DFT results

Compound  Space group  Case  Functional  Remark  Result  experiment
ZrAgInAl  Pmmm  -  DFT (r2SCAN)  -  ΔE$_{hull}$ 59 meV per atom; cohesive energy per atom 3.96 eV atom⁻¹; density of states at the Fermi energy 0.33 per eV per atom; unenhanced Sommerfeld coefficient γ 3.08 mJ/(mol K²); mass density 7.36 g cm⁻³  -
CrCo$_{3}$  Pm$\bar{3}$m  (1 1 1) surface plane, 6.0 Å slab  PBEsol+DMFT  -  γ 27.280 mJ/(mol K²)  -
BaMnGaF$_{7}$  C2/c  -  r2SCAN+U  -  vibrational entropy S$_{vib}$ at T = 50 K 26 J/(mol K); vibrational entropy S$_{vib}$ at T = 100 K 80 J/(mol K); vibrational entropy S$_{vib}$ at T = 200 K 184 J/(mol K); vibrational entropy S$_{vib}$ at T = 298 K 264 J/(mol K); vibrational entropy S$_{vib}$ at T = 600 K 425 J/(mol K); vibrational entropy S$_{vib}$ at T = 1000 K 549 J/(mol K)  -
Ca$_{3}$Ni$_{7}$Pd$_{2}$  R$\bar{3}$m  -  DFT (r2SCAN)  -  ΔE$_{hull}$ 63 meV per atom; cohesive energy per atom 4.12 eV atom⁻¹; density of states at the Fermi energy 0.60 per eV per atom; unenhanced Sommerfeld coefficient γ 17.0 mJ/(mol K²); mass density 6.84 g cm⁻³  -
La2Pd3Al9  C2/c  -  DFT (r2SCAN)  -  ΔE$_{hull}$ 21 meV per atom; cohesive energy per atom 4.45 eV atom⁻¹; density of states at the Fermi energy 0.39 per eV per atom; unenhanced Sommerfeld coefficient γ 12.9 mJ/(mol K²); mass density 5.54 g cm⁻³  -
WC-type niobium nitride (NbN)  -  -  DFT (r2SCAN)  -  min. optical phonon freq. at Γ (imag. as negative) 520.6 cm⁻¹; mean linear thermal expansivity at 300 K 4.258 ppm/K; linear thermal expansion coefficient perpendicular to the c axis at 300 K 4.441 ppm/K; linear thermal expansion coefficient parallel to the c axis at 300 K 3.894 ppm/K; Grüneisen constant γ at 300 K 1.515; constant-pressure heat capacity at 300 K 36.76 J/(mol K)  NbN (cubic B1, Fm-3m): linear thermal expansion coefficient = 10 10⁻⁶/K (273 to 1273 K); NbN (cubic, Fm-3m): linear thermal expansion coefficient = 10.1 10⁻⁶/K (293 to 1273 K); NbN (phase not stated): linear thermal expansion coefficient = 10.1 10⁻⁶/K (293 to 543 K), heat capacity = 10.41 cal/(mol K) (293 K)
Sr$_{2}$Ti$_{2}$AsSbOF$_{2}$  I4mm  -  PBEsol+DMFT  -  γ 13.239 mJ/(mol K²)  -
Ti$_{2}$NbAl$_{9}$  P$\bar{3}$m1  -  DFT (PBEsol)  -  mean linear thermal expansivity at 300 K 11.50 ppm/K; Grüneisen constant γ at 300 K 1.687; constant-pressure heat capacity at 300 K 274.3 J/(mol K); entropy at 298.15 K 283.3 J/(mol K)  -
ScMgRhCu  F$\bar{4}$3m  -  DFT (r2SCAN)  -  ΔE$_{hull}$ 98 meV per atom; cohesive energy per atom 4.26 eV atom⁻¹; density of states at the Fermi energy 0.66 per eV per atom; unenhanced Sommerfeld coefficient γ 6.24 mJ/(mol K²); mass density 6.17 g cm⁻³  -
non-crystalline ZrO$_{2}$/Ta$_{2}$O$_{5}$/La$_{2}$O$_{3}$-doped HfO$_{2}$ (11.1 mol% ZrO$_{2}$, 6.7 mol% Ta$_{2}$O$_{5}$ and 4.4 mol% La$_{2}$O$_{3}$)  -  -  r2SCAN+rVV10  a learned potential made the glass  vibrational entropy at 300 K 2.47 k_B per atom; zero-point vibrational energy 67.2 meV per atom  -
Ca$_{3}$PdAl$_{3}$Ge$_{2}$  P$\bar{6}$2m  -  DFT (r2SCAN)  -  ΔE$_{hull}$ 1 meV per atom; cohesive energy per atom 3.91 eV atom⁻¹; density of states at the Fermi energy 0.33 per eV per atom; unenhanced Sommerfeld coefficient γ 6.93 mJ/(mol K²); mass density 4.10 g cm⁻³  -
corundum-type vanadium sesquioxide (V2O3)  R$\bar{3}$c  (10$\bar{1}$0) biaxial strain, ε$_{∥}$ = -3.6%, ε$_{⊥}$ = 0  PBEsol+DMFT  -  γ 50.80 mJ/(mol K²)  -